First-principles data

formula; space group; case; theory; remark; result
LaMnSbO; #129; (100) facet, top layer LaMnSbO, then LaMnSbO; DFT-r2SCAN; -; "position of filled surface states above the valence band edge 0.40 eV; directionally averaged tensile surface stress -0.3 N/m"
L12 TaRh3; #221; -; DFT-r2SCAN; -; heat of formation -0.6 eV per atom
VRhAl5; P4/mmm; -; DFT-r2SCAN; -; "unscreened Drude ħω_p 4.70 eV; minimum principal-axis bare plasma energy ħω_p,min 4.35 eV; first (lowest) plasmon energy 17.34 eV; solar absorptance at zero transmittance 46 %; visible light transmission (VLT) through a 10 nm film 25 %; width of the photon-energy range with hyperbolic dispersion 0.00 eV"
ordered CdGe0.5Si0.5As2; #82; (001) facet, top layer half a layer of CdGe, then 2 As, from the bulk band edges; DFT-HSE06; -; surface ionization energy 5.0 eV
hexagonal GeSb2Te4; -; hole carriers; r2SCAN + spin-orbit coupling; The undoped crystal's own electrons and holes change the coefficient by 10 μV/K or more up to 10¹⁸ per cm³ at 300 K, up to 10¹⁹ at 600 K and up to 10²⁰ at 900 K, and the second set's often at heavier doping and lower temperature too. Those values hang on the gap, and on giving electrons and holes the same relaxation time. r2SCAN usually makes a gap too narrow. HSE06 gives these bands a gap of 0.21 eV; (S²σ/τ)_max at T = 300 K subject to abs(S) ≥ 100 μV/K 18 ×10¹⁰ W/(m K² s)
HfNbMo2; #225; -; DFT-r2SCAN; -; "absorptive part of the interband relative permittivity at 0.5 eV 82; absorptive part of the interband relative permittivity at 0.75 eV 36; absorptive part of the interband relative permittivity at 1 eV 31; absorptive part of the interband relative permittivity at 1.25 eV 26; absorptive part of the interband relative permittivity at 1.5 eV 12; absorptive part of the interband relative permittivity at 2 eV 14"
CuAgP4; #2; temperature: 600, bands: hse06, carriers: holes, doping: 19; perturbation theory (r2SCAN); -; ε_inf specified in the AMSET settings 13.7
orthorhombic CoTe2; #58; -; DFT-r2SCAN; -; magnetic moment per atom 0.3 μB per atom
Y4GaS3; #139; -; DFT-r2SCAN; -; V/N 22 Å³/atom
SnSi8C; #160; -; HSEsol; -; V/N 19 Å³/atom
Heusler Ni2HfSn; -; neutral Sn monovacancy (V_Sn), in the tin-rich limit; DFT-r2SCAN; ends as Ni on Sn's site beside a vacancy of Ni; "ΔEf without atomic relaxation 3.46 eV; ΔM_net 0.0 μ_B"
C24H32Br2N4O6; #2; -; r2SCAN+rVV10; -; heat of formation -0.3 eV per atom
amorphous ZrO2-TiO2 (molar ratio 91:9); -; -; r2SCAN with HSE06's shift; a learned potential made the glass; "theoretical optical band gap (Tauc) 4.670 eV; refractive index at 633 nm 2.202"
VRh3(110)/Lu2WO6(100) stack, coincidence cell 2; -; -; r2SCAN+rVV10; -; "closest atomic contact across the interface 1.75 Å; interface dipole potential step ΔV 0.406 eV"
K2PuF6; #71; -; r2SCAN+U; -; "mean K Bader volume 18.8 Å^3; mean Pu Bader volume 15.4 Å^3; mean F Bader volume 15.5 Å^3"
Tl3VS4; #217; -; B3LYP; -; heat of formation -0.8 eV per atom